According to SevenNet-l3i5 (machine-learned potential), TaSbO5 [P1] (P1 order with 67% unlike pairs) has a Debye temperature from elastic constants of 463.4 K.
According to perturbation theory for the dielectric response (r²SCAN), CdIn2Se4 [I-42m] has an electronic dielectric constant used for the polaron calculation of 6.81.
According to PET-OMAD-S+D3(BJ) (machine-learned potential), zinc-blende beryllium selenide has a cell volume per atom of 16.3 Å3/atom.
According to r²SCAN+rVV10, silver indium diselenide [Pna2_1] has a crystal density of 5.72 g/cc, a formation energy ΔEcp relative to the most competing phases of -15 meV atom⁻¹ and a cohesive energy per atom of 3.30 eV/atom. When AgInSe2 (I-42d) is measured, the cohesive energy is 3.122 eV per atom (heat of atomization). When AgInSe2 (chalcopyrite, I-42d) is measured, the density is 5.81 g/cm³ (X-ray).
According to PBE, rhombohedral perovskite potassium niobium oxide (under biaxial strain of -2.25% in the (0001) plane, other dimensions fixed) has an energy difference ΔE with respect to the unstrained lattice of 13.82 meV atom⁻¹ and an average in-plane stress (tensile positive) of -8.020 GPa.
At the r²SCAN+rVV10 level, TlHgSbTe3 [Cmc2_1] shows a crystal density of 7.85 g/cc, a formation energy ΔEcp relative to the most competing phases of 19 meV atom⁻¹ and a cohesive energy per atom of 2.43 eV/atom.
At the PBE level, the (001) facet of galena (lead sulphide) (9.0-Å-thick slab) shows a VBM depth below vacuum of 4.49 eV. Experiment gives PbS (Fm-3m) a surface ionisation energy of 5 eV (photoemission threshold).
According to PBEsol, C54 titanium disilicide (001) (10.6-Å-thick slab) has a specific surface energy of 2.12 J m-2.
According to PBEsol, potassium lithium antimonide (KLi4Sb4) [Immm] (wavelength: 633, thickness: 10) has a chroma in the L*a*b* color space of 5, a solar absorptance αs (flat surface) of 41 %, a photon-energy span of the hyperbolic band of 1.49 eV and an absolute reflectance anisotropy between polarizations at 633 nm of 81 points.
At the r2SCAN level, RbGaSe2 [C2] shows an E_f of -1.08 eV/atom.
At the PBEsol level, ThIr3P [I4mm] shows an E_f of -0.91 eV/atom.
According to r²SCAN+rVV10, Mg8O7(OH)2 [P-1] has a rigidity modulus of 87 GPa and a Young modulus of 215 GPa.
According to PBE, Ag2SiSe3 [Cmc2_1] has a cell volume per atom of 25.5 Å3/atom.
At the PBE level, kesterite CZGS [I-4] shows a crystal density of 4.27 g/cc, a formation energy ΔEcp relative to the most competing phases of -3 meV atom⁻¹ and a cohesive energy per atom of 3.48 eV/atom. Experiment gives Cu2ZnGeS4 (orthorhombic wurtz-stannite, Pmn21) a density of 4.35 g/cm³ (calculated from X-ray cell).
At the PBE level, BaSn5 intermetallic [P6/mmm] (constrained to the BaAu5 lattice) shows a calculated band gap Eg of 0.00 eV. Experiment gives unstrained BaSn5 (hP6-BaSn5 type, P6/mmm) a band gap of 0 eV (a metal, no gap).
At the PBEsol level, K8Se3S [Pm-3m] shows a polycrystalline transverse sound velocity of 2.004 km s⁻¹ and a Debye temperature from elastic constants of 202.7 K.
According to r²SCAN+rVV10, sodium lithium iodide (NaLi3I4) [R-3m] has a magnetization M of 0.00 μ_B/atom.
At the r²SCAN+rVV10 level, Na2MoCl4 [P4/mmm] shows a crystal density of 2.89 g/cc, a formation energy ΔEcp relative to the most competing phases of 112 meV atom⁻¹ and a cohesive energy per atom of 3.56 eV/atom.
According to PBEsol, C11b Ti2Pd (under biaxial strain of +1.5% in the (001) plane, other dimensions fixed) has a DOS within ~0.2 eV of EF of 0.634 states/eV per atom, an average vF of 4.149 10⁵ m/s, a Drude ħω_p (rms average over x, y and z) of 4.441 eV, a bare in-plane plasma frequency ωp,ab of 4.697 eV, a ħω_p,c of 3.879 eV and a directionally averaged resistivity–mean free path product of 11.34 10⁻¹⁶ Ω m².
At the PBE level, Fe2NiGa [P4/nmm] shows a crystal density of 8.36 g/cc, a formation energy ΔEcp relative to the most competing phases of -2 meV atom⁻¹, a cohesive energy per atom of 4.50 eV/atom and a DOS at the Fermi level of 0.49 per eV per atom.
According to r2SCAN, rhodium oxyhydroxide [C2/m] has a crystal density of 6.16 g/cc and a cohesive energy per atom of 4.33 eV/atom.
At the HSE06 level, NbBrF8 [C2] shows a calculated minimum direct energy gap of 5.42 eV.
According to r²SCAN, tantalum-doped MoS2 with a dopant concentration of 10^20.5 cm⁻³, annealed at 775 °C after growth at 850 °C, an anion share of 0.6 and a hydrogen partial pressure of 10^−3 bar (remark: hydrogen from H2 or its compound with the anion, whichever gives it the lower chemical potential) has a log10 of the free hole concentration p in cm⁻³ of 20.50, a log10 dopant solubility [cm^-3] of 20.71 and a thermodynamic supersaturation of -0.136 eV.
According to r2SCAN, cerium nickel germanide (CeNiGe) [F-43m] has a calculated minimum direct energy gap of 0.59 eV.